Simulation summary

[DFT-r2SCAN] Sr₂Rh₅Zn₅ (Pmmm, #47): mean Bader charge (Sr) = 1.38 e, mean Bader charge (Rh) = -0.69 e, mean Bader charge (Zn) = 0.14 e
[r2SCAN+rVV10] Cs2NaHoCl6 (Fm-3m): mean Bader charge (Cs) = 0.88 e, mean Bader charge (Na) = 0.88 e, mean Bader charge (Ho) = 2.12 e, mean Bader charge (Cl) = -0.79 e